Calculated properties

In experiments on CoSi (P213), the formation enthalpy is -100.3 kJ/mol, or -0.5198 eV/atom. Within r²SCAN-L, B20 CoSi [P213] is found to have a heat of formation of -0.4 eV atom⁻¹.

Within DFT-r2SCAN, monoclinic SnLa$_5$ [C2/m] is found to have a heat of formation of -0.3 eV atom⁻¹.